Formula  Symmetry  Functional  Result
MgCu2Ga  P63/mmc  r2SCAN  magnitude of the Cu quadrupole coupling constant 5.96 MHz; maximum copper nuclear quadrupole resonance (NQR) frequency 2.98 MHz; principal component of the electric field gradient at the gallium site 13.0 ×10²¹ V/m²; asymmetry parameter of the electric field gradient at Ga 0.00; magnitude of the Ga quadrupole coupling constant 53.6 MHz; maximum gallium nuclear quadrupole resonance (NQR) frequency 26.8 MHz
Sr2Ir3As4  Fmmm  r2SCAN  magnitude of the As quadrupole coupling constant 104 MHz; maximum arsenic nuclear quadrupole resonance (NQR) frequency 52.3 MHz
Ca2PtCu2  Immm  r2SCAN  magnitude of the Cu quadrupole coupling constant 39.3 MHz; maximum copper nuclear quadrupole resonance (NQR) frequency 19.8 MHz
I6 In3 Na2 Rb1  C2/m, No. 12  r²SCAN+rVV10  magnitude of the Na quadrupole coupling constant 1.06 MHz; maximum sodium nuclear quadrupole resonance (NQR) frequency 0.534 MHz